{"formula": "BaHTe", "sg": "R3m", "xc": "r2SCAN+rVV10", "hull distance [meV atom⁻¹]": 29, "cohesion energy [eV/atom]": 3.74, "theoretical density [g/cm3]": 5.03, "ΔEf with SOC [eV/atom]": -1.377}
{"formula": "Pb2NbO2(SeO3)2Cl", "sg": "P21", "case": "(10-2) facet, top layer O (out of OSe), then Se (out of OSe) and O", "xc": "r2SCAN", "perpendicular relaxation of the outermost oxygen atoms away from the slab's central plane [Å]": 0.12}
{"formula": "CaGa2WTe6 (calcium gallium tungsten telluride)", "sg": "P-1", "xc": "r2SCAN", "volume [Å³/atom]": 34.1}
{"formula": "CsCu2ICl2", "sg": "P21/m", "xc": "r2SCAN+rVV10", "electric field gradient (EFG) Vzz at cesium nuclei [×10²¹ V/m²]": 2.57, "Cs-site field-gradient asymmetry parameter": 0.75, "Cs NQCC (absolute value) [MHz]": 0.213, "frequency of the uppermost Cs NQR line [MHz]": 0.043, "electric field gradient (EFG) Vzz at copper nuclei [×10²¹ V/m²]": 2.78, "Cu-site field-gradient asymmetry parameter": 0.68}
{"formula": "C16H24Br4N2Zn", "sg": "P1", "xc": "r2SCAN+rVV10", "electron density-of-states effective mass [mₑ]": 8.4, "Nc at 300 K [cm^-3]": 6.1e+20, "energy separation between the two lowest conduction bands [eV]": 0.02, "hole effective mass mh* [mₑ]": 10, "valence-band density-of-states effective mass [mₑ]": 12, "VB effective density of states at 300 K [cm^-3]": 9.8e+20}
{"formula": "PbTi3O7 (001) [P21/m] on a HfS2 (0001) [P-3m1] substrate", "xc": "r2SCAN+rVV10 with HSE06 band edges", "barrier height for holes going from PbTi3O7 to HfS2 [eV]": 0.30, "barrier height for electrons going from HfS2 to PbTi3O7 [eV]": 1.74}
{"formula": "rhombohedral BaTiO3", "sg": "R3m", "measured": "BaTiO3 (P4mm): electron mass = 6.5 m_e (n-type); BaTiO3 (phase not stated): electron mass = 10 m_e (smallest effective mass, slightly oxygen-deficient)", "xc": "r2SCAN", "mn* parallel to the (001) plane [mₑ]": 1.9, "electron m* (∥ c) [mₑ]": 1.5}
{"formula": "Ge2Si2C", "sg": "R3m", "case": "+2.4% (0001) biaxial strain, out-of-plane dimension fixed", "xc": "r2SCAN", "⟨dNN⟩ [Å]": 2.162, "minimum first-shell distance around Si [Å]": 1.881, "d_max from Si to its first coordination shell [Å]": 2.401}